Simulation summary

Compound	Symmetry	Method	Result
Au$_4$Ga$_3$Sn$_3$ intermetallic	P3m1	PET-OMAD-S (machine-learned potential)	arithmetic mean of the Voigt and Reuss shear moduli 18.00 GPa; modulus of elasticity (Hill average) 50.32 GPa; stiffness matrix element C11 101.9 GPa; stiffness matrix element C12 76.30 GPa; stiffness matrix element C13 63.03 GPa; stiffness matrix element C33 134.7 GPa
AgHfPd intermetallic	P4/nmm	SevenNet-l3i5 (machine-learned potential)	arithmetic mean of the Voigt and Reuss shear moduli 31.36 GPa; modulus of elasticity (Hill average) 86.21 GPa; stiffness matrix element C11 131.7 GPa; stiffness matrix element C12 109.8 GPa; stiffness matrix element C13 100.6 GPa; stiffness matrix element C33 147.3 GPa
ZrAuAl$_2$ intermetallic	P4/mmm	PET-OMAD-S (machine-learned potential)	arithmetic mean of the Voigt and Reuss shear moduli 60.53 GPa; modulus of elasticity (Hill average) 155.2 GPa; stiffness matrix element C11 182.8 GPa; stiffness matrix element C12 97.49 GPa; stiffness matrix element C13 84.71 GPa; stiffness matrix element C33 171.8 GPa
ScPtBi intermetallic	F$\bar{4}$3m	PET-OMAD-S (machine-learned potential)	arithmetic mean of the Voigt and Reuss shear moduli 47.30 GPa; modulus of elasticity (Hill average) 123.2 GPa; stiffness matrix element C11 156.3 GPa; stiffness matrix element C12 77.86 GPa; stiffness matrix element C44 53.60 GPa; ν$_H$ 0.303
magnesium phosphide (MgP$_2$)	Cmce	SevenNet-l3i5 (machine-learned potential)	arithmetic mean of the Voigt and Reuss shear moduli 25.68 GPa; modulus of elasticity (Hill average) 67.47 GPa; ν$_H$ 0.314; longitudinal wave velocity of the polycrystalline aggregate 6.139 km s⁻¹; transverse wave speed c$_T$ in a polycrystalline solid 3.200 km s⁻¹; elastic Debye temperature θ$_D$ 399.2 K
Ba2 Br1 P1	R$\bar{3}$m	PBEsol+D3(BJ)	arithmetic mean of the Voigt and Reuss shear moduli 20.18 GPa; modulus of elasticity (Hill average) 51.56 GPa; stiffness matrix element C11 68.58 GPa; stiffness matrix element C12 21.95 GPa; stiffness matrix element C13 29.58 GPa
vanadium tungsten ruthenium silicide (V$_2$WRu$_3$Si$_3$)	Amm2	PET-OMat-S (machine-learned potential)	arithmetic mean of the Voigt and Reuss shear moduli 81.81 GPa; modulus of elasticity (Hill average) 218.0 GPa; ν$_H$ 0.333; longitudinal wave velocity of the polycrystalline aggregate 6.034 km s⁻¹; transverse wave speed c$_T$ in a polycrystalline solid 3.022 km s⁻¹; elastic Debye temperature θ$_D$ 420.1 K
O2 Se1	Fm$\bar{3}$m	MACE-MPA-0+D3(BJ) (machine-learned potential)	arithmetic mean of the Voigt and Reuss shear moduli 33.16 GPa; modulus of elasticity (Hill average) 92.60 GPa; relative energy E$_{rel}$ (reference: P1 structure) 665.1 meV/atom; ν$_H$ 0.396; longitudinal wave velocity of the polycrystalline aggregate 5.961 km s⁻¹; transverse wave speed c$_T$ in a polycrystalline solid 2.469 km s⁻¹
Al4 As1 Bi2 Sb1	P2/m	GGA-PBEsol	arithmetic mean of the Voigt and Reuss shear moduli 22.34 GPa; modulus of elasticity (Hill average) 60.04 GPa; ν$_H$ 0.344; longitudinal wave velocity of the polycrystalline aggregate 3.791 km s⁻¹; transverse wave speed c$_T$ in a polycrystalline solid 1.851 km s⁻¹; elastic Debye temperature θ$_D$ 217.7 K
Al1 Sc1 Se2 Te2 Zn1	C2	PET-MAD-S 1.6 (machine-learned potential)	arithmetic mean of the Voigt and Reuss shear moduli 14.61 GPa; modulus of elasticity (Hill average) 37.98 GPa; ν$_H$ 0.300; longitudinal wave velocity of the polycrystalline aggregate 3.402 km s⁻¹; transverse wave speed c$_T$ in a polycrystalline solid 1.820 km s⁻¹; elastic Debye temperature θ$_D$ 195.7 K
titanium gallium phosphide (Ti$_6$Ga$_2$P)	P$\bar{6}$2m	PET-OMat-S (machine-learned potential)	arithmetic mean of the Voigt and Reuss shear moduli 67.70 GPa; modulus of elasticity (Hill average) 172.7 GPa; stiffness matrix element C11 217.6 GPa; stiffness matrix element C12 78.39 GPa; stiffness matrix element C13 98.24 GPa; stiffness matrix element C33 171.0 GPa
SrCaNCl	R3m	PET-OMAD-S (machine-learned potential)	arithmetic mean of the Voigt and Reuss shear moduli 35.17 GPa; modulus of elasticity (Hill average) 87.03 GPa; stiffness matrix element C11 108.2 GPa; stiffness matrix element C12 31.51 GPa; stiffness matrix element C13 30.47 GPa; stiffness matrix element C33 96.51 GPa